DFT results

crystal, space group, case, theory, remark, result, experiment
La2CoInSn, P4/mmm, -, DFT-r2SCAN, -, electron occupation of the 5p subshell per tin atom 2.9; band center ε_5p − E_F of occupied Sn states -1.33 eV, -
Be12Nb, I4/mmm, -, DFT-r2SCAN, -, bare Drude plasma energy 4.76 eV; lowest of the three principal unscreened plasma energies 4.26 eV; lowest plasmon frequency 19.87 eV; LSPR quality factor −ε′/ε″ (λ = 633 nm) 0.01; solar absorptance of an opaque sample 44 %; VLT (10 nm film) 27 %, -
SnGe2SiTe8, P-4, -, DFT-PBEsol, -, optical transition energy (median) 2.457 eV, -
SnPb4STe4, C2/m, "neutral Sn self-interstitial (Sn_i), 30-atom cell", DFT-r2SCAN, -, computed widest DOS gap near the Fermi level E_F 0.267 eV; computed energy separation between the highest filled and lowest empty states 0.000 eV, -
NaLiCe2S4, Imma, -, DFT-r2SCAN, -, distance between the nearest cerium and sulfur atoms 2.85 Å; distance between the nearest lithium and sulfur atoms 2.91 Å; distance between the nearest sodium and sulfur atoms 2.93 Å, -
Y2TiAlN, P4/mmm, -, DFT-r2SCAN, -, EFG V_zz (Y) -9.50 ×10²¹ V/m²; asymmetry parameter η of the Y EFG tensor 0.39; EFG V_zz (Ti) -11.9 ×10²¹ V/m²; asymmetry parameter η of the Ti EFG tensor 0.00; Ti NQCC (absolute value) 71.0 MHz; maximum titanium nuclear quadrupole resonance (NQR) frequency 15.2 MHz, -
SrMnSe2O8, R-3, -, r²SCAN+U and HSE06, -, ε(0) 12.0, -
NbScLaNaO6, R3, -, MACE-MPA-0 (machine-learned potential), -, second-order elastic constant C44 35.61 GPa; max. Γ phonon freq. (computed cell) 678.1 cm⁻¹; polycrystalline Poisson's ratio ν (Hill average) 0.289; v_L (polycrystal) 5.532 km/s; isotropic aggregate V_S 3.015 km/s; elastic-constant Debye temperature T_D 414.6 K, -
Ca4Zn2N2BiSb, P4/mmm, +1.5% shear strain between [001] and [110], MACE-MPA-0 (machine-learned potential), -, strain energy 0.641 meV/atom; τ 0.651 GPa, -
CsAuS2O8, P2_1/c, -, DFT-r2SCAN, -, formation energy -1.34 eV/atom, -
PdCa6Sb2, P-62m, -, MACE-MPA-0 (machine-learned potential), -, shear modulus (VRH average) 22.94 GPa; polycrystalline Young's modulus (Hill) 56.69 GPa; second-order elastic constant C11 63.43 GPa; second-order elastic constant C12 22.91 GPa; second-order elastic constant C13 21.72 GPa; second-order elastic constant C33 62.14 GPa, -
Cs2NaErCl6, Fm-3m, Cs vacancy, r²SCAN+rVV10 with HSE06 band edges, further charges may be stable, number of unpaired electrons in the 0 charge state 1; number of unpaired electrons in the -1 charge state 0.00, -
Ba2MgGa3Ge4, P-4m2, -, DFT-r2SCAN, -, reflectance at 450 nm 56 %; reflectance at 550 nm 52 %; reflectance at 633 nm 50 %; reflectance at 650 nm 49 %, -
HBO2, Pna2_1, -, r²SCAN+rVV10, -, formation energy -1.99 eV/atom, HBO2 (phase not stated): formation enthalpy -804.6 kJ/mol (298 K)
In4Ir4Ba3, I-43m, -, DFT-r2SCAN, -, average volume of barium atoms by Bader partitioning 27.7 Å³; average volume of iridium atoms by Bader partitioning 25.0 Å³; average volume of indium atoms by Bader partitioning 25.4 Å³, -
GaMnV6, Pm-3, "(111) surface, terminated by half a layer of Ga over 3 V", DFT-r2SCAN, -, specific surface energy 2.79 J m⁻², -